Simulation summary

PET-MAD-S 1.6 (machine-learned potential) gives In$_5$PAs$_4$ [R3m, #160] a unit-cell volume (hexagonal axes) of 835.4 Å³, a number of formula units Z of 3 and a volume per atom of 27.85 Å³.

r²SCAN predicts that Nb6HgIn [I4/mmm] has a unit cell volume (16 atoms) of 298.7 Å³.